First-principles data

[r2SCAN+rVV10] B34O9S28 [P1]: cell volume V (Z = 1) = 975.5 Å³
[r2SCAN meta-GGA] Rb2KIrF6 [C2/m]: unit cell volume = 356.4 Å³, number of formula units Z = 2
[HSE06 hybrid DFT] SrCaPtZn [F-43m]: unit cell volume = 398.8 Å³, number of formula units Z = 4
[vdW-DF3-opt2] HoAu3 [Pmmn]: cell volume (8 atoms) = 154.9 Å³
[DFT (PBEsol)] CuCo3 [P4/mmm]: volume of the conventional unit cell = 42.47 Å³, number of formula units Z = 1
[PET-OMat-S (machine-learned potential)] GaAlAsSb [Pmm2]: volume of the conventional unit cell (4 atoms) = 107.3 Å³
[PET-OMat-S (machine-learned potential)] PbHfNSb [P3m1]: cell volume V = 96.32 Å³, number of atoms in the cell = 4, volume per atom = 24.08 Å³
[r2SCAN+U] Ca2OsVO6 [P21/c]: unit cell volume = 225.2 Å³, number of atoms in the cell = 20
[EAM (force field)] CoNiAl6 [R3m]: unit cell volume (hexagonal axes) = 368.1 Å³, number of formula units Z = 3
[r2SCAN meta-GGA] LiBaTeF [P4/nmm]: cell volume (8 atoms) = 197.7 Å³
[r2SCAN+rVV10] Rb2BaPdV2O8 [P-1]: unit cell volume = 225.8 Å³, number of formula units Z = 1
[PET-OMat-S (machine-learned potential)] tetragonal tungsten disilicide [I4/mmm]: cell volume V = 82.04 Å³, number of formula units Z = 2
[PET-OMat-S (machine-learned potential)] In3Al2GaN5P [Cm]: volume of the unit cell (24 atoms) = 355.2 Å³
[DFT (PBE)] Li2(N3)Br [Ibam]: volume of the conventional unit cell (24 atoms) = 430.3 Å³
[r2SCAN meta-GGA] LiOsB [Fdd2]: unit cell volume (48 atoms) = 577.9 Å³
[SevenNet-l3i5 (machine-learned potential)] MgNi2O4 [Fddd] (remark: not the ground state): unit cell volume = 575.8 Å³, number of atoms in the cell = 56